Calculated properties

* Ni3CuZn2 (P4/mmm): r2SCAN meta-GGA unscreened plasma energy of free electrons 5.01 eV, least unscreened plasma energy over polarisations 4.62 eV, lowest plasmon 14.03 eV, plasmonic quality −ε1/ε2 at 633 nm 0.57, sunlight absorbed by an opaque piece 36 %, daylight through a 10 nm film 32 %
* LaCu4P2 (R-3m): r2SCAN meta-GGA unscreened plasma energy of free electrons 3.80 eV, least unscreened plasma energy over polarisations 3.44 eV, lowest plasmon 15.65 eV, interband onset 0.61 eV, sunlight absorbed by an opaque piece 53 %, daylight through a 10 nm film 26 %
* ZnPt2Mn (P4/mmm, #123): r2SCAN meta-GGA unscreened plasma energy of free electrons 5.20 eV, least unscreened plasma energy over polarisations 4.67 eV, plasmonic quality −ε1/ε2 at 633 nm 0.22, sunlight absorbed by an opaque piece 38 %, daylight through a 10 nm film 25 %, width of hyperbolic range 0.00 eV
* PdIrZr2 (P21/m, #11): r2SCAN meta-GGA unscreened plasma energy of free electrons 3.87 eV, least unscreened plasma energy over polarisations 3.33 eV, lowest plasmon 12.81 eV, sunlight absorbed by an opaque piece 43 %, daylight through a 10 nm film 24 %, width of hyperbolic range 0.00 eV
* NiTbC2 (Amm2, #38): r2SCAN meta-GGA unscreened plasma energy of free electrons 3.22 eV, least unscreened plasma energy over polarisations 2.00 eV, lowest plasmon 15.88 eV, interband onset 0.40 eV, sunlight absorbed by an opaque piece 58 %, daylight through a 10 nm film 35 %
* Al2CuFe (Fm-3m, #225): r2SCAN meta-GGA unscreened plasma energy of free electrons 4.85 eV, lowest plasmon 17.84 eV, plasmonic quality −ε1/ε2 at 633 nm 0.18, sunlight absorbed by an opaque piece 41 %, daylight through a 10 nm film 23 %, mean interband ε2 from 800 to 2500 nm 29
* V5TaC3 (C2/m, #12): r2SCAN meta-GGA unscreened plasma energy of free electrons 3.59 eV, least unscreened plasma energy over polarisations 3.32 eV, lowest plasmon 21.51 eV, sunlight absorbed by an opaque piece 43 %, daylight through a 10 nm film 21 %, width of hyperbolic range 0.00 eV
* IrMg3Si3 (C2/m, #12): r2SCAN meta-GGA unscreened plasma energy of free electrons 4.07 eV, least unscreened plasma energy over polarisations 3.02 eV, lowest plasmon 17.10 eV, sunlight absorbed by an opaque piece 46 %, daylight through a 10 nm film 25 %, width of hyperbolic range 0.00 eV
* D023 Al3Ti: r2SCAN meta-GGA unscreened plasma energy of free electrons 3.94 eV, least unscreened plasma energy over polarisations 3.13 eV, lowest plasmon 16.67 eV, sunlight absorbed by an opaque piece 44 %, daylight through a 10 nm film 16 %, width of hyperbolic range 0.00 eV
* AuPtY2 (Amm2, #38): r2SCAN meta-GGA unscreened plasma energy of free electrons 4.30 eV, least unscreened plasma energy over polarisations 3.43 eV, lowest plasmon 12.17 eV, plasmonic quality −ε1/ε2 at 633 nm 0.55, sunlight absorbed by an opaque piece 40 %, daylight through a 10 nm film 42 %
* FeCrLaP2 (I-4m2, #119): r2SCAN meta-GGA unscreened plasma energy of free electrons 2.70 eV, least unscreened plasma energy over polarisations 2.15 eV, lowest plasmon 16.42 eV, sunlight absorbed by an opaque piece 47 %, daylight through a 10 nm film 28 %, width of hyperbolic range 0.00 eV
* Ga5Ba3 (Cmcm, #63): r2SCAN meta-GGA unscreened plasma energy of free electrons 2.58 eV, least unscreened plasma energy over polarisations 1.94 eV, lowest plasmon 10.54 eV, sunlight absorbed by an opaque piece 51 %, daylight through a 10 nm film 26 %, width of hyperbolic range 0.00 eV
* Ga3IrScY2Ge2 (Amm2, #38): r2SCAN meta-GGA unscreened plasma energy of free electrons 2.86 eV, least unscreened plasma energy over polarisations 2.66 eV, lowest plasmon 15.39 eV, sunlight absorbed by an opaque piece 51 %, daylight through a 10 nm film 20 %, width of hyperbolic range 0.00 eV
* SnZrMg2 (P4/mmm, #123): r2SCAN meta-GGA unscreened plasma energy of free electrons 4.03 eV, least unscreened plasma energy over polarisations 3.56 eV, lowest plasmon 14.00 eV, sunlight absorbed by an opaque piece 47 %, daylight through a 10 nm film 31 %, width of hyperbolic range 0.00 eV
* In2TiHf3C2 (P3m1, #156): r2SCAN meta-GGA unscreened plasma energy of free electrons 3.97 eV, least unscreened plasma energy over polarisations 1.85 eV, lowest plasmon 15.03 eV, sunlight absorbed by an opaque piece 48 %, daylight through a 10 nm film 25 %, width of hyperbolic range 0.00 eV
* Sn4PtRhCa2 (Amm2, #38): r2SCAN meta-GGA unscreened plasma energy of free electrons 4.34 eV, least unscreened plasma energy over polarisations 3.92 eV, lowest plasmon 13.49 eV, sunlight absorbed by an opaque piece 45 %, daylight through a 10 nm film 27 %, width of hyperbolic range 0.00 eV
* TeSeF (P-1, #2): r2SCAN+rVV10 unscreened plasma energy of free electrons 1.68 eV, least unscreened plasma energy over polarisations 0.20 eV, lowest plasmon 17.48 eV, sunlight absorbed by an opaque piece 57 %, width of hyperbolic range 0.45 eV
* PtPdSr4 (P4/mmm, #123): r2SCAN meta-GGA unscreened plasma energy of free electrons 1.73 eV, least unscreened plasma energy over polarisations 1.65 eV, lowest plasmon 4.37 eV, width of clear window above plasmon 0.00 eV, plasmonic quality −ε1/ε2 at 633 nm 0.83, sunlight absorbed by an opaque piece 42 %
* InPt2AcLi (I-4m2, #119): r2SCAN meta-GGA unscreened plasma energy of free electrons 4.36 eV, least unscreened plasma energy over polarisations 4.16 eV, lowest plasmon 10.79 eV, plasmonic quality −ε1/ε2 at 633 nm 0.44, sunlight absorbed by an opaque piece 39 %, daylight through a 10 nm film 43 %
* inverse Heusler AlCuFe2: r2SCAN meta-GGA unscreened plasma energy of free electrons 6.77 eV, lowest plasmon 16.43 eV, sunlight absorbed by an opaque piece 38 %, daylight through a 10 nm film 28 %, mean interband ε2 from 800 to 2500 nm 14
* La5YGa6 (Cmmm): r2SCAN meta-GGA unscreened plasma energy of free electrons 3.35 eV, least unscreened plasma energy over polarisations 3.19 eV, lowest plasmon 12.68 eV, plasmonic quality −ε1/ε2 at 633 nm 0.23, sunlight absorbed by an opaque piece 37 %, daylight through a 10 nm film 17 %
* Cr2As (P-62m, #189): r2SCAN meta-GGA unscreened plasma energy of free electrons 2.99 eV, least unscreened plasma energy over polarisations 1.57 eV, lowest plasmon 19.68 eV, sunlight absorbed by an opaque piece 52 %, daylight through a 10 nm film 29 %, width of hyperbolic range 0.14 eV
* AlPt6Sr2B (R-3m, #166): r2SCAN meta-GGA unscreened plasma energy of free electrons 3.63 eV, least unscreened plasma energy over polarisations 2.69 eV, lowest plasmon 12.64 eV, plasmonic quality −ε1/ε2 at 633 nm 0.02, sunlight absorbed by an opaque piece 46 %, daylight through a 10 nm film 25 %
* Ga2AgPdSc4 (R-3m, #166): r2SCAN meta-GGA unscreened plasma energy of free electrons 3.53 eV, lowest plasmon 13.10 eV, sunlight absorbed by an opaque piece 49 %, daylight through a 10 nm film 36 %, width of hyperbolic range 0.00 eV, mean interband ε2 from 800 to 2500 nm 19
* Bi3Y6SbSe2 (C2/m, #12): r2SCAN+rVV10 unscreened plasma energy of free electrons 3.73 eV, least unscreened plasma energy over polarisations 3.67 eV, lowest plasmon 1.00 eV, width of clear window above plasmon 0.00 eV, sunlight absorbed by an opaque piece 62 %, daylight through a 10 nm film 41 %
* In3RhMgBa (Pmma, #51): r2SCAN meta-GGA unscreened plasma energy of free electrons 3.91 eV, least unscreened plasma energy over polarisations 3.22 eV, lowest plasmon 11.17 eV, plasmonic quality −ε1/ε2 at 633 nm 0.21, sunlight absorbed by an opaque piece 41 %, daylight through a 10 nm film 27 %
* AlMo2C (R3m, #160): r2SCAN meta-GGA unscreened plasma energy of free electrons 5.10 eV, least unscreened plasma energy over polarisations 3.32 eV, lowest plasmon 22.90 eV, sunlight absorbed by an opaque piece 45 %, daylight through a 10 nm film 28 %, width of hyperbolic range 0.06 eV
* Ti3Hf2Si4 (P21/c, #14): r2SCAN meta-GGA unscreened plasma energy of free electrons 3.00 eV, least unscreened plasma energy over polarisations 2.66 eV, lowest plasmon 18.63 eV, sunlight absorbed by an opaque piece 48 %, daylight through a 10 nm film 25 %, width of hyperbolic range 0.00 eV
* InAg4Mg (C2/m, #12): r2SCAN meta-GGA unscreened plasma energy of free electrons 8.00 eV, least unscreened plasma energy over polarisations 7.81 eV, lowest plasmon 7.81 eV, plasmonic quality −ε1/ε2 at 633 nm 1.2, sunlight absorbed by an opaque piece 20 %, daylight through a 10 nm film 31 %
* Sn2Al2Ba (P4/nmm, #129): r2SCAN meta-GGA unscreened plasma energy of free electrons 5.35 eV, least unscreened plasma energy over polarisations 1.60 eV, lowest plasmon 11.86 eV, sunlight absorbed by an opaque piece 39 %, daylight through a 10 nm film 17 %, width of hyperbolic range 0.69 eV
* PdSr2Si2 (C2/m, #12): r2SCAN meta-GGA unscreened plasma energy of free electrons 2.67 eV, least unscreened plasma energy over polarisations 1.05 eV, lowest plasmon 12.54 eV, sunlight absorbed by an opaque piece 51 %, daylight through a 10 nm film 39 %, width of hyperbolic range 0.38 eV
* ZnNi2Si (Fm-3m, #225): r2SCAN meta-GGA unscreened plasma energy of free electrons 7.42 eV, lowest plasmon 19.20 eV, plasmonic quality −ε1/ε2 at 633 nm 0.10, sunlight absorbed by an opaque piece 38 %, daylight through a 10 nm film 50 %, mean interband ε2 from 800 to 2500 nm 2.0